DFT results

CsMgBr3 (P63/mmc)
functional: DFT-PBEsol
unit cell volume: 319.3 Å³
number of atoms in the cell: 10

W2N (P42/mnm)
functional: mBEEF
volume of the conventional unit cell (6 atoms): 73.27 Å³

Ge2Si5C (I-4)
functional: PET-OMat-S (machine-learned potential)
unit cell volume: 287.1 Å³
number of atoms in the cell: 16

Al3Ga4N3Sb4 (R3m)
functional: DFT-r2SCAN
unit cell volume (hexagonal axes, 42 atoms): 856.9 Å³

VTa3O6 (P1)
functional: DFT-PBE
unit cell volume (20 atoms): 264.6 Å³
volume per atom: 13.23 Å³

IrTiTa2O8 (Imm2)
functional: PET-OMat-S (machine-learned potential)
cell volume: 277.3 Å³
number of atoms in the cell: 24

Ti4C3Te (P63/mmc)
functional: DFT-r2SCAN
conventional cell volume (Z = 2): 200.0 Å³

In3As2 (P-3m1)
functional: r²SCAN+rVV10
unit cell volume: 135.4 Å³
number of formula units Z: 1